First-principles data

compound & space group & case & method & electronic heat capacity coefficient γ [mJ/(mol K²)] \\
\hline
PrFeSi (100) & P4/nmm, no. 129 & slab thickness = 4.0 Å & PBEsol+DMFT & 21.882 \\